Simulation summary

hexagonal VNbN2 (P-6m2) / PBEsol / cell volume V (Z = 1) 38.22 Å³
cubic In4AsBi3 (P-43m) / SG4 / volume of the conventional unit cell 281.9 Å³ / number of atoms in the cell 8 / volume per atom 35.23 Å³